DFT results

formula; space group; theory; remark; net magnetic moment [μB per formula unit]
KCu3S2; P-6m2; HSE06; -; 0.00
LiNiVO4; P4122, tetragonal; r2SCAN; -; 0.00
Ba2SmMgN3; P212121; r2SCAN; 4f moments left out; 0.00
Mn2Fe2PdNi5; Pmmm, orthorhombic; LDA; another spin order may be lower; 12.50
gamma′-GaSe; R-3m; HSE06; -; 0.00
BeSiO3; P42/ncm, tetragonal; HSE06; -; 0.00
Ba2BiCoO6; I4/mmm; HSE06; -; 0.00
Bi5Cu2O12; C2/m, monoclinic; r2SCAN+U; -; 5.00
Gd2MgTe4; Fd-3m, cubic; r2SCAN; -; 0.00
Na3CoAu2Sn3; P-62m, hexagonal; r2SCAN+rVV10; the magnetic order is undecided; 0.00
Ti6WO12; R-3, rhombohedral; r2SCAN+D3(BJ); another spin order may be lower; 6.00
Lu3HgN; Pm-3m, cubic; r2SCAN; -; 0.00
AgCrTiS4; P2/m, monoclinic; PBE; other calculations of this phase find no net moment; 2.96
Hf3NbB2BiS; P3m1, trigonal; r2SCAN; -; 0.00
Cs2SnAs2Se9; P21; r2SCAN+rVV10; -; 0.00
BeHfO3; Pnma, orthorhombic; r2SCAN; -; 0.00
HfTaSe; P4/nmm, tetragonal; r2SCAN+rVV10; -; 0.00
PbBrCl3; P21/c, monoclinic; r2SCAN+rVV10; -; 0.00
Na3Li3Zn2NiO6; P31m, trigonal; LDA; another spin order may be lower; 2.00
LaYMgO4; Pnma, orthorhombic; r2SCAN; -; 0.00
SiTeO5; Pnma, orthorhombic; r2SCAN+rVV10; -; 0.00
Ni3V2O8; P-1, triclinic; r2SCAN+rVV10; another spin order may be lower; 4.00
RbLaW2O8; C2/m; HSE06; -; 0.00
Ni3Cu; Imm2, orthorhombic; r2SCAN-L; -; 1.58